Calculated properties

Formula  Symmetry  Case  Method  Remark  Result
Y2Rh2Si3  Cmcm  -  r2SCAN  -  reflectance (450 nm) 45 %; reflectance (550 nm) 44 %; reflectance (633 nm) 53 %; reflectance (650 nm) 55 %
Sr6SeS5  C2/m  Sr_{i}, in the growth environment that most promotes this defect  r²SCAN+rVV10 with HSE06 band edges  further charges may be stable  formation energy with Fermi level at valence band top (charge +2) -1.35 eV; formation energy with Fermi level at valence band top (charge +1) 1.73 eV
Cu2BeSiS4  I-42m  at 300 K  r2SCAN  -  frequency below which heat is carried (50%) 49 cm-1; frequency below which heat is carried (90%) 160 cm-1
PbSH2  Cm  -  rVV10  doubtful  lattice constant c 6.299 Å